Calculated properties

Q: What does r²SCANh give for AgCu2O4 (space group C2/m)?
A: The unit cell volume (14 atoms) is 161.7 Å³.

Task: estimate the DFT (r2SCAN) result for In₅La₂Pd₃ (space group Cmc2₁, #36).
Answer: unit cell volume (40 atoms) 917.2 Å³

Task: estimate the r²SCAN+rVV10 result for AgSe₄V₂ (space group I4₁/amd, #141).
Answer: unit cell volume (Z = 4) 604.0 Å³

Task: estimate the hybrid DFT (HSE06) result for BaO₄S (space group P2₁/c, #14).
Answer: cell volume V (Z = 4) 370.3 Å³

Q: What does DFT (r2SCAN) give for B₄Mn₃W₃ (space group Amm2, #38)?
A: The volume of the unit cell (Z = 2) is 205.2 Å³ and the volume per atom is 10.26 Å³.

Q: What does DFT (PBEsol) give for zinc-blende CSn?
A: The cell volume V (8 atoms) is 127.6 Å³.

Q: What does hybrid DFT (HSE06) give for B2 RuAl (space group Pm-3m)?
A: The conventional cell volume is 26.26 Å³ and the number of formula units Z is 1.

Task: estimate the DFT (r2SCAN) result for Hg₅S₈Zn₃ (space group Pm, #6).
Answer: cell volume 375.0 Å³ and number of formula units Z 1

Task: estimate the DFT (r2SCAN) result for KNa₂Sc₂Se₆Ti (space group P1̄, #2).
Answer: cell volume 562.1 Å³, number of formula units Z 2 and volume per atom 23.42 Å³

Task: estimate the DFT (r2SCAN) result for KAg2AuO2 (space group Ibam).
Answer: unit cell volume 429.6 Å³ and number of formula units Z 4

Q: What does DFT (r2SCAN) give for MoTaTi (space group P4/nmm, #129)?
A: The cell volume (6 atoms) is 101.0 Å³ and the volume per atom is 16.84 Å³.

Q: What does optB88-vdW give for anatase TiO2 (space group I41/amd)?
A: The unit-cell volume is 139.0 Å³, the number of atoms in the cell is 12 and the volume per atom is 11.58 Å³.